At the r2SCAN with hybrid band edges level, a-Si0.6Al0.4O1.8 deposited on GaN (remark: a learned potential made the glass) shows a barrier height for holes going from the semiconductor to the insulator of 1.54 eV.
At the SevenNet-0 (machine-learned potential) level, Mg2CdZn2Se5 (space group I-4m2, No. 119) (remark: without LO-TO splitting) shows a top zone-centre optical mode of 286 cm-1.
At the r2SCAN level, Fe3Rh4In (space group P4/mmm, No. 123) shows a modulus of rigidity of 70.1 GPa, an E of 188 GPa, a Poisson ratio of 0.34, a density of 10.1 g cm⁻³, a bulk modulus under hydrostatic loading of 199 GPa and a Ranganathan–Ostoja-Starzewski anisotropy index of 1.2.
At the r2SCAN level, Mn2FeCo2IrAl2 (space group P-4m2, No. 115) shows a K_0 of 162 GPa.
According to r2SCANh, RbCd4P2As (space group R-3m, No. 166) ((0001)-plane biaxial strain: +1.5%, cell clamped out of plane) has a calculated direct band gap of 0.626 eV, a strain energy of 4.573 meV per atom and a mean in-plane stress σ_∥ (positive = tensile) of 1.813 GPa.
According to r2SCAN, Sr4Zr3O10 (space group I4/mmm, No. 139) has a splitting of the top two valence bands of 0.00 eV.
At the r2SCAN level, K2IrTe3O12 (space group C2/m, No. 12) (remark: has imaginary modes) shows a min. phonon freq. (imag. as negative) of -36 cm-1 and an ω_max of 816 cm-1.
According to r2SCAN+U shifted to the HSE06 gap, K3CdMn2F9 (space group P-3m1, No. 164) has an E_onset (direct absorption, α = 1/μm) of 4.60 eV, a calculated onset–gap separation (E_onset − E_gap) of 0.42 eV, an E_onset (direct absorption, α = 10/μm) of 7.75 eV, an α_dir(589 nm) of 0.00 per μm and a photovoltaic efficiency limit of a 0.5 μm film from direct optical transitions of 0.0 %.
According to HSE06, CuAu6Sb (space group P4/mmm) has a calculated band gap including spin-orbit coupling of 0.00 eV.
At the r2SCAN level, CoAsS (space group Pmn21, No. 31) (remark: may be too low, without LO-TO splitting) shows an ω_max of 396 cm-1.
At the r2SCAN+U+rVV10 level, CoMnO4 (space group Pmc21, No. 26) shows an effective mass of electrons in the layer plane of 1.2 m_e, a DOS effective mass m_d* of the conduction band of 1.2 m_e, a conduction band effective density of states N_c at 300 K of 3.3e+19 cm⁻³, an energy distance to the next-lowest conduction band with the same spin orientation of 0.13 eV, a separation between E_c↑ and E_c↓ of 0.15 eV and an effective mass of a hole (m*_h) of 3.9 m_e.
At the r2SCAN level, NiIr2 (space group P-3m1, No. 164) shows a K_0 of 312 GPa.
According to r2SCAN with spin–orbit coupling, electron carriers in AlAs has a max. power factor/τ (T = 300 K) of 8.4 ×10¹⁰ W/(m K² s), a max. power factor/τ (T = 600 K) of 23 ×10¹⁰ W/(m K² s) and a max. power factor/τ (T = 900 K) of 47 ×10¹⁰ W/(m K² s).
According to r2SCAN+rVV10, CsIn2Br3 (space group Pmc21) has a 5p orbital population per Cs atom (occupied states) of 6.0, a barycentre of the filled part of the Cs 5p band referenced to the valence band edge E_v of -8.25 eV, a 5s orbital population per In atom (occupied states) of 1.7, a barycentre of the filled part of the In 5s band referenced to the valence band edge E_v of -3.10 eV, a 5p orbital population per In atom (occupied states) of 1.1 and a 4p orbital population per Br atom (occupied states) of 5.5.
According to PBEsol, NaIrS2 (space group R3m, No. 160) has a lowest optical phonon frequency at Γ (imaginary shown as negative) of 106.3 cm-1.
At the r2SCAN+rVV10 with HSE06 band edges level, a Cd vacancy defect in Cd4ZnSe5 (space group R3m, No. 160) (Wyckoff 3a (0, 0, 0.2), at the chemical potential limit that most favors the defect) shows a ΔE_f(q = +2) with the Fermi energy at the VBM of 1.61 eV, a ΔE_f(q = -1) with the Fermi energy at the VBM of 2.23 eV and a ΔE_f(q = -2) with the Fermi energy at the VBM of 3.17 eV.
According to r2SCAN+rVV10 with HSE06 band edges, F-43m AlP(100) on Pnma SrCaGe(001) has a barrier height for holes going from the film to the substrate of -0.749 eV and a barrier height for electrons going from the substrate to the film of 0.660 eV.
According to SevenNet-l3i5 (machine-learned potential), SrCuGa2Sn (space group Imm2) has a Hill shear modulus of 16.08 GPa, a Hill-averaged Young's modulus of 43.86 GPa, a Hill-averaged Poisson ratio of 0.363, a longitudinal wave velocity of the polycrystalline aggregate of 3.489 km/s, an aggregate shear-wave velocity V_S of 1.616 km/s and a θ_D from the mean sound velocity of 193.2 K.
At the r2SCAN with HSE06 band edges level, Cl on O's site in HfZr3O8 (space group P1) (site 1a at 0.34 0.36 0.4) shows a full width at half maximum of the emission band at 300 K for hole capture at charge 0 of 0.55 eV.
At the r2SCAN+D3(BJ)-ATM level, Al2PSb (space group Pmc21, No. 26) (+2.4% [001] uniaxial strain, lateral dimensions fixed) shows a strain energy of 6.495 meV per atom and a σ_uniaxial (tensile > 0) of 3.501 GPa.
At the r2SCAN+U level, CrNbO4 (space group I-4m2, No. 119) shows a V_zz at the Cr nucleus of 1.17 ×10²¹ V/m², a Cr quadrupolar asymmetry parameter η_Q of 0.00, a magnitude of the Cr quadrupole coupling constant of 4.25 MHz, a highest Cr NQR frequency of 2.13 MHz, a V_zz at the Nb nucleus of -8.22 ×10²¹ V/m² and a Nb quadrupolar asymmetry parameter η_Q of 0.00.
According to r2SCAN, Hf2AlGe3 (111) (space group Amm2, No. 38) has a surface energy σ of 1.54 J/m^2.
At the HSE12 level, the (010) surface of MgCdSSe (space group Pm) (6.2 Å film) shows a calculated bandgap of 3.47 eV.
At the r2SCAN level, HfTa5C5 (space group C2/m) (remark: metallic, and in good metals electrons carry most of the heat) shows a B/G of 1.58, a longitudinal acoustic velocity of 6.14 km/s, a transverse acoustic velocity of 3.60 km/s, an average sound speed v_avg of 3.99 km/s, a characteristic Debye temperature Θ of 516 K and a minimum lattice thermal conductivity of 1.4 W/m-K.